{"formula": "STAS (Sr3Al3TaSi2O14)", "case": "neutral Sr-site vacancy, Sr-rich", "xc": "DFT (r2SCAN)", "total magnetic moment change ΔM [μ_B]": 0.0}